Calculations on F1 La5 P4 (space group I4) with r2SCAN+rVV10 yield an elastic constant (C16) of -16.1 GPa.

With r2SCAN+U, we obtain for Ca3 Fe3 O14 Sb1 Si2 (space group P321) a net moment of 0.22 μB per atom.

With r2SCAN+rVV10, we obtain for Ca5In2Sb6 (space group Pbam) a mean electron mass of 0.34 electron masses.

With r²SCAN, we obtain for N1 O1 P2 Sc1 Th2 (space group R3m) a density of 7.37 g/cm³, an energy above competing phases of 29 meV/atom and a cohesive energy of 6.64 eV/atom.

With r2SCAN+rVV10, we obtain for C₆H₁₅N₃O₇ (space group C2/c) an energy above hull of 236 meV/atom, a cohesive energy of 4.27 eV/atom and a density of 1.62 g/cm³.

Calculations on a (100) slab of Ba1 O7 Sr1 Ta2 (space group Immm) (top layer Ba1 O7 Sr1 Ta2, then Ba1 O7 Sr1 Ta2, from the bulk band edges) with r²SCAN yield a surface ionization energy of 5.51 eV.

Calculations on Sr3BN3 (space group P4/mmm) with r²SCAN yield a mean phonon frequency (Sr) of 134 cm-1, a mean phonon frequency (B) of 754 cm-1 and a mean phonon frequency (N) of 424 cm-1.

Calculations on a Ru(101̄0)/MgTe₂O₅(010) stack with r2SCAN+rVV10 yield a shortest distance across of 1.89 Å and an interface dipole of -0.375 eV.

Calculations on a (0001) slab of Ba6 In5 N1 (space group R3̄c) (top layer half a layer of In, then 3 Ba) with r²SCAN yield a surface energy of 0.68 J/m².

Calculations on substitutional Sc on the Ni site at the NiSi(100)/Si(111) interface (1.3×10¹⁴ cm⁻²) with HSE06 (remark: another sort of site lies lower; an idealized interface; the same calculation in r2SCAN failed its lab check) yield an electron barrier of 0.54 eV and a hole barrier of 0.61 eV.

Calculations on C2 Gd2 Ir3 Rh3 (space group R3̄m) (superlattice, 1/1 stacking) with PBEsol yield a density of 14.13 g/cm³, a mean distance to the nearest neighbour of 2.249 Å, a lattice constant a of 5.875 Å, a lattice constant c of 14.43 Å, a mean distance from Rh to its 2 nearest neighbours of 2.068 Å and a mean distance from Ir to its 2 nearest neighbours of 2.090 Å.

Calculations on F3 Na2 O4 S1 Sb1 (space group Cmce) with r²SCAN yield a distance to the next valence band of 0.00 eV.

With r2SCAN+rVV10, we obtain for Pd3 Rb2 Se4 (space group Fmmm) an energy of formation of -0.81 eV per atom.

With HSE06, we obtain for Cr1 O6 Sn1 Ti1 (space group P4₂nm) a computed least direct gap of 1.89 eV and a computed band gap with spin-orbit coupling of 1.89 eV.

Calculations on Be2Cd2Se3S (space group Cm) with HSE06 yield a mean electron mass of 0.20 electron masses.

With r²SCAN, we obtain for Cs3EuF6 (space group R-3m) an energy above hull of 20 meV/atom, a cohesive energy of 4.29 eV/atom and a density of 4.23 g/cm³.